Within DFT (r2SCAN), Zr2AlGe3 in #38 is found to have a smallest germanium–germanium separation d_min of 2.67 Å, a minimum aluminum–germanium bond distance d_min of 2.69 Å and a minimum zirconium–germanium bond distance d_min of 2.75 Å.
Within SevenNet-l3i5 (machine-learned potential), PdAu2In4 in #166 is found to have a lowest optical phonon frequency at Γ (imaginary shown as negative) of 37.22 cm⁻¹.
Within DFT (r2SCAN), CoRhS4 in #14 is found to have a ρλ along the worst axis of 57.8 ×10⁻¹⁶ Ω m² and a transport spin polarisation of 97 %.
orthorhombic silicon disulfide in #72 (+1.5% [100] uniaxial strain) was studied in r2SCAN+D3(BJ), where its lowest optical phonon frequency at Γ (imaginary shown as negative) equals 78.05 cm⁻¹.
119Sn Mössbauer spectroscopy of Ag2SnSe2 in #166 was studied in DFT (r2SCAN), where its chemical isomer shift of tin relative to SnO2 or CaSnO3 equals 3.71 mm/s, its Mössbauer quadrupole splitting of tin equals -0.21 mm/s, its electric field gradient Vzz at Sn equals 2.55 ×10²¹ V/m² and its EFG asymmetry parameter η at the Sn site equals 0.00.
TaNb2MoS8 in #187 (+4.5% [1-100] uniaxial strain) was studied in r2SCAN+D3(BJ), where its average Poisson strain equals -0.881 %.
Within DFT (r2SCAN), Ba8InGe2 in #12 is found to have a minimum barium–germanium bond distance d_min of 3.27 Å and a minimum barium–indium bond distance d_min of 3.56 Å.
Within MACE-MPA-0 (machine-learned potential), CoNi2Ge4 in C2/m is found to have an average volume per atom of 14.5 A^3/atom.